Calculations on rhombohedral BiSbSTe₂ (R3m, #160) with PET-OMat-S+D3(BJ) (machine-learned potential) yield a conventional cell volume (hexagonal axes) of 448.0 Å³ and a number of atoms in the cell of 15. Calculations on tetragonal Ta₄Nb₄Ru (I4/mmm, #139) with r2SCAN yield a cell volume of 312.8 Å³ and a number of atoms in the cell of 18. Calculations on RhNiCu2Al4 (Imma) with PBEsol yield a unit cell volume (32 atoms) of 405.3 Å³. With PBE, we obtain for hcp Al (P6₃/mmc, #194) a unit cell volume of 33.33 Å³ and a number of atoms in the cell of 2. Calculations on trigonal CoAg₂CuIn₂ (P3m1, #156) with SevenNet-0 (machine-learned potential) yield a cell volume (Z = 1) of 102.6 Å³. With PBEsol, we obtain for tetragonal AuSn₂In (I4/mmm, #139) a cell volume V (8 atoms) of 186.0 Å³. With PBEsol, we obtain for cubic K₂TaNbO₆ (Fm3̄m, #225) a unit-cell volume of 507.5 Å³ and a number of formula units Z of 4. Calculations on trigonal Mn₂Co₂PdSb (P3̄m1, #164) with r2SCAN yield a unit-cell volume (Z = 1) of 84.60 Å³. Calculations on Hf3AlC4 (Pm-3m) with r2SCAN yield a unit cell volume of 96.00 Å³ and a number of atoms in the cell of 8. With r2SCAN, we obtain for cubic TaNbTc₂ (Fm3̄m, #225) a unit cell volume (16 atoms) of 255.7 Å³. With PBEsol, we obtain for hexagonal YSiGe (P6₃/mmc, #194) a unit cell volume of 118.9 Å³ and a number of formula units Z of 2. Calculations on tetragonal Ag₂HgGeSe₄ (I4̄, #82) with HISS yield a volume of the conventional unit cell (16 atoms) of 423.1 Å³ and a volume per atom of 26.44 Å³. With PBE, we obtain for rhombohedral ZnBi₂GeO₆ (R3, #146) a cell volume (hexagonal axes) of 393.3 Å³, a number of atoms in the cell of 30 and a volume per atom of 13.11 Å³. Calculations on trigonal PbSi₂Ge₃ (P3m1, #156) with PET-OMat-S (machine-learned potential) yield a unit cell volume of 151.9 Å³ and a number of formula units Z of 1. Calculations on monoclinic Cu₂AlBS₄ (C2, #5) with PBEsol yield a conventional cell volume of 253.8 Å³ and a number of atoms in the cell of 16. Calculations on trigonal HfZrN₂ (P3̄m1, #164) with r2SCAN yield a cell volume V (4 atoms) of 49.07 Å³. Calculations on orthorhombic CoPt₃Si₈ (Cmmm, #65) with MACE-MPA-0 (machine-learned potential) yield a unit cell volume (24 atoms) of 372.9 Å³. With LDA, we obtain for orthorhombic PbSnSSe (Pmm2, #25) a cell volume V (Z = 2) of 198.9 Å³ and a volume per atom of 24.86 Å³. With rev-vdW-DF2, we obtain for hexagonal WMo₃O₈ (P6̄m2, #187) a cell volume of 137.8 Å³ and a number of atoms in the cell of 12. With LAK, we obtain for tetragonal CaLa₂Ru (P4/mmm, #123) a volume of the unit cell (4 atoms) of 137.4 Å³. Calculations on orthorhombic Na₂MgCdP₂ (Ibam, #72) with r2SCAN+rVV10 yield a unit cell volume of 511.4 Å³ and a number of atoms in the cell of 24. With r2SCAN, we obtain for Fe3Ge (Fm-3m) a unit cell volume of 190.4 Å³ and a number of formula units Z of 4. Calculations on monoclinic K₂Cu₉CdV₆O₂₆ (Pm, #6) with r2SCAN+U yield a cell volume of 539.9 Å³ and a number of formula units Z of 1. With r2SCAN+U, we obtain for monoclinic Ni₃Ti₂O₈ (C2/m, #12) a volume of the unit cell of 286.0 Å³ and a number of formula units Z of 2. Calculations on Tl2TeS4 (C2/m) with r2SCAN+rVV10 yield a unit-cell volume of 368.6 Å³, a number of atoms in the cell of 14 and a volume per atom of 26.33 Å³. Calculations on monoclinic TiV₂NbO₈ (Pm, #6) with PBEsol yield a unit cell volume of 197.0 Å³ and a number of formula units Z of 1. With LDA, we obtain for Zn2SnGeN4 (I-4) a cell volume of 190.8 Å³ and a number of formula units Z of 2. Calculations on trigonal Hf₂Ta₃VC₆ (P3̄m1, #164) with SevenNet-l3i5 (machine-learned potential) yield a cell volume V of 135.8 Å³ and a number of formula units Z of 1. Calculations on In2GaAlP4 (P3m1) with PET-MAD-S 1.6+D3(BJ) (machine-learned potential) yield a volume of the conventional unit cell of 181.5 Å³ and a number of atoms in the cell of 8. Calculations on orthorhombic YTeI (Pmmn, #59) with r2SCAN+D4 yield a unit cell volume of 232.9 Å³ and a number of atoms in the cell of 6. With r2SCAN, we obtain for monoclinic Hf₄Zr₂C₃O₂ (C2, #5) a unit cell volume of 294.4 Å³ and a number of atoms in the cell of 22. Calculations on purple plague (Al2Au) (Fm-3m) with EAM (force field) yield a volume of the conventional unit cell (Z = 4) of 238.5 Å³.